Calculated properties

With r²SCAN, we obtain for Ca2Cu3GaAl4 in P-4m2 a ΔE$_{hull}$ of 79 meV per atom, an E$_{coh}$ of 3.62 eV atom⁻¹, a density of states at the Fermi level of 0.39 per eV per atom, a Sommerfeld constant without mass enhancement of 9.2 mJ/(mol K²) and a ρ of 4.09 g/cc.
With r²SCAN, harmonic, at constant volume, we obtain for K$_2$ZnS$_2$ (potassium zinc sulfide) in Ibam a r2SCAN harmonic phonon heat capacity at 298 K of 118.0 J/(mol K).
Calculations on CoNi$_5$Si$_3$ (cobalt nickel silicide) in Amm2 with a learned potential, harmonic, on a structure that the potential relaxed and DFT didn't yield a MLIP ratio of the top to the bottom of the first phonon gap (1 if gapless) of 1, a ZPE (MLIP) of 45.0 meV per atom and a S$_{vib}$ (298 K, MLIP) of 224.1 J/(mol K).
With r²SCAN, we obtain for TaCoAu in Cmcm a ΔE$_{hull}$ of 71 meV per atom, an E$_{coh}$ of 5.44 eV atom⁻¹, a density of states at the Fermi level of 0.37 per eV per atom, a Sommerfeld constant without mass enhancement of 2.64 mJ/(mol K²), a ρ of 15.86 g/cc and a ΔE$_f$ with SOC of -0.082 eV atom⁻¹.
With r²SCAN+rVV10, we obtain for GaCr$_3$VTe$_8$ (gallium chromium vanadium telluride) in R3m a ΔE$_{hull}$ of 20 meV per atom, an E$_{coh}$ of 3.46 eV atom⁻¹, a density of states at the Fermi level of 0.15 per eV per atom, a Sommerfeld constant without mass enhancement of 4.4 mJ/(mol K²), a ρ of 6.20 g/cc and a ΔE$_f$ with SOC of -0.440 eV atom⁻¹.
Calculations on CaPb3 in Pm-3m with r²SCAN yield a ΔE$_{hull}$ of 0.0 meV per atom, an E$_{coh}$ of 3.04 eV atom⁻¹, a density of states at the Fermi level of 0.26 per eV per atom, a Sommerfeld constant without mass enhancement of 2.44 mJ/(mol K²), a ρ of 9.26 g/cc and a ΔE$_f$ with SOC of -0.419 eV atom⁻¹.
With r²SCAN, we obtain for Ti$_3$AlN$_4$ (titanium aluminum nitride) in Pm-3m a direction-averaged CLTE at 300 K of 7.479 ×10⁻⁶ K⁻¹, a mean Gruneisen parameter ⟨γ⟩ (300 K) of 1.958, a C$_p$ at 300 K of 148.88 J/(mol K) and a S(298.15 K) of 118.56 J/(mol K).
Calculations on Hf2AgZn16 in R3m with r²SCAN yield a ΔE$_{hull}$ of 20 meV per atom, an E$_{coh}$ of 2.19 eV atom⁻¹, a density of states at the Fermi level of 0.21 per eV per atom, a Sommerfeld constant without mass enhancement of 9.3 mJ/(mol K²), a ρ of 8.97 g/cc and a ΔE$_f$ with SOC of -0.125 eV atom⁻¹.
Calculations on ZrAsF in P4/nmm with PET-MAD, harmonic, on a structure that the potential relaxed and DFT didn't yield a MLIP ratio of the top to the bottom of the first phonon gap (1 if gapless) of 1, a ZPE (MLIP) of 37.7 meV per atom and a S$_{vib}$ (298 K, MLIP) of 84.6 J/(mol K).
With r²SCAN+U, we obtain for NiSn(PO$_4$)$_2$ in P2$_1$/m a heat capacity at constant volume (50 K) of 24 J/(mol K), a heat capacity at constant volume (100 K) of 74 J/(mol K), a heat capacity at constant volume (200 K) of 149 J/(mol K), a heat capacity at constant volume (298 K) of 194 J/(mol K), a heat capacity at constant volume (600 K) of 259 J/(mol K) and a heat capacity at constant volume (1000 K) of 282 J/(mol K).
With PBEsol+DMFT, we obtain for Sc2TiN3 in I4/mmm a γ of 3.588 mJ/(mol K²).
With r²SCAN+rVV10, we obtain for In$_2$GaBi intermetallic in P4/mmm a ΔE$_{hull}$ of 117 meV per atom, an E$_{coh}$ of 2.62 eV atom⁻¹, a density of states at the Fermi level of 0.42 per eV per atom, a Sommerfeld constant without mass enhancement of 4.00 mJ/(mol K²), a ρ of 8.34 g/cc and a ΔE$_f$ with SOC of 0.096 eV atom⁻¹.